| formula | symmetry | theory | remark | result |
|---|---|---|---|---|
| BaCu4As2 | R-3m | r2SCAN + SOC | The undoped crystal's own electrons and holes change the coefficient by 10 μV/K or more up to 10²¹ per cm³ at 300 K, up to 10²¹ at 600 K and up to 10²¹ at 900 K, and the second set's often at heavier doping and lower temperature too. Those values, of which some even have their sign reversed, hang on the overlap, and on giving electrons and holes the same relaxation time. r2SCAN can close a real gap | intrinsic thermopower at 300 K with a scattering rate proportional to the density of states -16 μV/K; intrinsic thermopower at 600 K with a scattering rate proportional to the density of states -12 μV/K; intrinsic thermopower at 900 K with a scattering rate proportional to the density of states -12 μV/K |
| cubic cesium lead chloride | - | HSE06 + SOC | - | intrinsic thermopower at 900 K with a scattering rate proportional to the density of states 170 μV/K |
| La3Si3Cl2 | C2/m | r2SCAN + SOC | The undoped crystal's own electrons and holes change the coefficient by 10 μV/K or more up to 10²¹ per cm³ at 300 K, up to 10²¹ at 600 K and up to 10²¹ at 900 K, and the second set's often at heavier doping and lower temperature too. Those values, of which some even have their sign reversed, hang on the overlap, and on giving electrons and holes the same relaxation time. r2SCAN can close a real gap. HSE06 gives these bands no gap | intrinsic thermopower at 300 K with a scattering rate proportional to the density of states -25 μV/K; intrinsic thermopower at 600 K with a scattering rate proportional to the density of states -31 μV/K; intrinsic thermopower at 900 K with a scattering rate proportional to the density of states -27 μV/K |
| monoclinic zinc diarsenide | - | HSE06 + SOC | - | intrinsic thermopower at 600 K with a scattering rate proportional to the density of states -681 μV/K; intrinsic thermopower at 900 K with a scattering rate proportional to the density of states -425 μV/K |
| TmMgSn | I4/mmm | r2SCAN + SOC | The undoped crystal's own electrons and holes change the coefficient by 10 μV/K or more up to 10²⁰ per cm³ at 300 K, up to 10²¹ at 600 K and up to 10²¹ at 900 K, and the second set's often at heavier doping and lower temperature too. Those values hang on the overlap, and on giving electrons and holes the same relaxation time. r2SCAN can close a real gap. In the DFT code and without spin-orbit coupling, HSE06 gives these bands no gap | intrinsic thermopower at 300 K with a scattering rate proportional to the density of states 8 μV/K; intrinsic thermopower at 600 K with a scattering rate proportional to the density of states 8 μV/K; intrinsic thermopower at 900 K with a scattering rate proportional to the density of states 4 μV/K |
| CaZn7O8 | P3m1 | r2SCAN + SOC | - | intrinsic thermopower at 900 K with a scattering rate proportional to the density of states -824 μV/K |